NbWV2Ge2 (P4mm)
functional: OFR2
conventional cell volume (6 atoms): 88.25 Å³

Al2BNP2 (Cm)
functional: HSE
conventional cell volume: 165.8 Å³
number of formula units Z: 2

SiSn (P3m1)
functional: GFN1-xTB (tight binding)
conventional cell volume: 218.6 Å³
number of formula units Z: 4

LiZnTiWO6 (R3)
functional: r²SCAN+rVV10
conventional cell volume (hexagonal axes): 311.4 Å³
number of formula units Z: 3

Pd2Ga2Al (P-3m1)
functional: GGA-PBEsol
conventional cell volume (Z = 1): 79.30 Å³
volume per atom: 15.86 Å³

C16H12CoN2O4 (Cc)
functional: r²SCAN+rVV10
conventional cell volume (140 atoms): 1474 Å³

CdZn4Se5 (I-4m2)
functional: GGA-PBEsol
conventional cell volume: 469.8 Å³
number of formula units Z: 2
volume per atom: 23.49 Å³

MgSn2F6 (P-1)
functional: r²SCAN
conventional cell volume: 361.6 Å³
number of atoms in the cell: 18
volume per atom: 20.09 Å³

TiMoSi (P-62m)
functional: PET-OMat-S (machine-learned potential)
conventional cell volume (Z = 3): 136.5 Å³

SrB2C6 (P6/mmm)
functional: r²SCAN
conventional cell volume: 112.1 Å³
number of atoms in the cell: 9

Tl2SnZn2Te4 (C2/m)
functional: PET-MAD-S 1.6 (machine-learned potential)
conventional cell volume (18 atoms): 578.1 Å³
volume per atom: 32.12 Å³

rhombohedral neodymium oxyfluoride (R-3m)
functional: GGA-PBEsol
conventional cell volume (hexagonal axes, 18 atoms): 258.0 Å³